DFT results

Formula; Space group; Case; Functional; Remark; Result
rhombohedral ordered SrTe0.5Se0.5; R-3m, #166; absolute temperature 600 K; r2SCAN+rVV10; -; "lattice heat conductivity 3.6 W m⁻¹ K⁻¹; isotopically pure lattice thermal conductivity 3.6 W m⁻¹ K⁻¹; lattice thermal conductivity at a grain size of 100 nm 2.9 W m⁻¹ K⁻¹; lattice thermal diffusivity 2.9 mm²/s; volumetric heat capacity at constant volume 1.23 MJ/(m³ K); heat-capacity-weighted relative anharmonic linewidth (% of phonon frequency) 2.3"
La4CrOSe6; Pmn21; -; r2SCAN shifted to the HSE06 gap; -; "refractive index n (λ → ∞) 2.62; high-frequency dielectric constant 6.88; real part of the complex refractive index at 589 nm 2.72; optical birefringence (λ → ∞) 0.046; birefringence Δn at 589 nm 0.103; direct absorption edge (α = 1 μm⁻¹) 1.86 eV"
monoclinic CaBi4O9; P2/c, #13; conduction-band electrons; r2SCAN + SOC; -; "thermoelectric power (TEP) at 600 K with doping of 1e+18 per cubic centimetre -636 μV/K; thermoelectric power (TEP) at 600 K with doping of 1e+19 per cubic centimetre -438 μV/K; thermoelectric power (TEP) at 600 K with doping of 1e+20 per cubic centimetre -248 μV/K; thermoelectric power (TEP) at 600 K with doping of 1e+21 per cubic centimetre -99 μV/K"
tetragonal EuCo4P3; P4/mmm, #123; -; r2SCAN meta-GGA; -; "density of states within about 0.2 eV of the Fermi energy 0.474 states/eV per atom; spin polarization near the Fermi level 19.04 %; highest spin moment of any atom 6.785 μB"
gamma-Ti3O5; C2/c, #15; -; r2SCAN+U; -; bulk modulus B 191 GPa
amorphous Al65Ca19B16 oxynitride with 5% N; -; -; r2SCAN+rVV10; a learned potential made the glass; "⟨Z*⟩ of Al 2.65 e; ⟨Z*⟩ of B 2.07 e; ⟨Z*⟩ of Ca 2.38 e; ⟨Z*⟩ of N -2.07 e; ⟨Z*⟩ of O -1.81 e"
P4/mmm TiAl(110) on Cmcm BaZnOS(010); -; -; r2SCAN+rVV10 with HSE06 band edges; this method failed a lab check: a barrier's change between two metals on one substrate; "Schottky barrier Φn 0.60 eV; Schottky barrier Φp 2.78 eV"
V7Ga; I4/mmm; -; r2SCAN meta-GGA; -; "mean net atomic charge of V from Bader analysis 0.15 e; mean net atomic charge of Ga from Bader analysis -1.07 e"
wurtzite-derived ZnSiN2; -; -; r2SCAN meta-GGA; -; maximum first-shell bond length around nitrogen 1.751 Å
tetragonal Ba4Mg4AlGa3; I4mm, #107; [110] axis strained uniaxially by -1.5%; PET-OMat-S (machine-learned potential); -; volume per atom 31.2 Å³ per atom
triclinic FeSi4As4; P1, #1; Sn dopant on an As site, position 1a, x/a = 0.33, y/b = 0.23, z/c = 0.77; r2SCAN with HSE06 band edges; -; "unpaired-spin count for q = 0 1; unpaired-spin count for q = -1 0.00"
cubic Ba2EuReO6; Fm-3m, #225; -; r2SCAN meta-GGA; -; theoretical energy band gap 0.00 eV
(11-1)-oriented monoclinic Ag2PbHgSe3S surface; Cm, #8; -; r2SCAN+rVV10; -; surface energy σ 0.40 J m⁻²
P63/mmc InGaO3(10-10) on R-3m NaYS2(0001); -; -; r2SCAN+rVV10; -; "ideal work of separation 0.510 J m⁻²; closest atomic contact across the interface 2.30 Å; interface dipole potential step ΔV 1.75 eV"
HfCoZn11; C2/m; -; r2SCAN meta-GGA; -; "Fermi-level DOS projected onto Hf 5d orbitals (per eV per Hf atom) 0.94; Fermi-level DOS projected onto Co 3d orbitals (per eV per Co atom) 1.29; Fermi-level DOS projected onto Zn 3d orbitals (per eV per Zn atom) 0.009"
hexagonal Cu7Ag; P-6m2, #187; (10-10) biaxial strain, ε = +1.5%; PBEsol+D3; -; theoretical energy band gap 0.00 eV